[DFT (r2SCAN)] CoSi (Pnma): volume of the unit cell = 91.84 Å³, number of atoms in the cell = 8
[DFT (r2SCAN)] AuPt (Cmmm): volume of the unit cell (Z = 2) = 66.14 Å³, volume per atom = 16.53 Å³
[DFT-LDA] YGa3 (Pm-3m): volume of the unit cell = 71.88 Å³, number of formula units Z = 1, volume per atom = 17.97 Å³
[vdW-DF3-opt2] ZnBeO2 (I-42d): volume of the unit cell (Z = 4) = 145.3 Å³
[HSE06+D3] GaCd₂CuTe₄ (I-42m): volume of the unit cell = 475.5 Å³, number of formula units Z = 2, volume per atom = 29.72 Å³
[DFT-LDA] BiLi₂NaBr₆ (R-3): volume of the unit cell (hexagonal axes) = 798.9 Å³, number of atoms in the cell = 30, volume per atom = 26.63 Å³
[DFT (r2SCAN)] Tc₂ReTi (Fm-3m): volume of the unit cell (Z = 4) = 233.6 Å³, volume per atom = 14.60 Å³
[DFT (r2SCAN)] RuAl₂O₅ (C2/c): volume of the unit cell = 1475 Å³, number of atoms in the cell = 160, volume per atom = 9.220 Å³
[DFT (r2SCAN)] CrFe2Ir (I-4m2): volume of the unit cell = 103.8 Å³, number of formula units Z = 2
[DFT (PBEsol)] CsK3F4 (Pm-3m): volume of the unit cell (8 atoms) = 169.5 Å³
[DFT (PBEsol)] GaIn₂P₂As (P3m1): volume of the unit cell = 147.0 Å³, number of atoms in the cell = 6
[DFT (r2SCAN)] Ti3TaNb2GeSi2 (Cm): volume of the unit cell = 575.7 Å³, number of atoms in the cell = 36
[DFT (r2SCAN)] Al₃Co₂Ni (I4/mmm): volume of the unit cell = 277.6 Å³, number of formula units Z = 4, volume per atom = 11.57 Å³
[DFT (PBE)] BaHfMoO6 (F-43m): volume of the unit cell = 524.8 Å³, number of atoms in the cell = 36, volume per atom = 14.58 Å³
[r2SCAN+D3(BJ)] ZnSiO3 (R3m): volume of the unit cell (hexagonal axes, Z = 3) = 153.2 Å³
[hybrid DFT (HSE06)] AuNiSb (F-43m): volume of the unit cell = 217.4 Å³, number of formula units Z = 4
[DFT (PBEsol)] GeSi₉ (Imm2): volume of the unit cell (20 atoms) = 406.0 Å³
[OFR2] In2TiF6 (C2/m): volume of the unit cell (Z = 2) = 305.4 Å³
[DFT (r2SCAN)] ZrSc₄Mg (P4/mmm): volume of the unit cell (Z = 1) = 144.6 Å³, volume per atom = 24.09 Å³
[r2SCAN+rVV10] Hg₇Ag₁₆EuGe₈Te₁₆Se₁₆ (P2): volume of the unit cell = 1830 Å³, number of formula units Z = 1
[DFT (r2SCAN)] MoSb₂S (P-1): volume of the unit cell = 391.4 Å³, number of formula units Z = 4
[DFT (PBEsol)] Na₂RbH₃ (Immm): volume of the unit cell (Z = 2) = 215.9 Å³, volume per atom = 17.99 Å³
[r2SCAN+rVV10] TiO₂ (I-42d): volume of the unit cell (Z = 4) = 278.2 Å³
[rev-vdW-DF2] Rh₂La₂MgLiSi₄ (C222): volume of the unit cell (20 atoms) = 365.3 Å³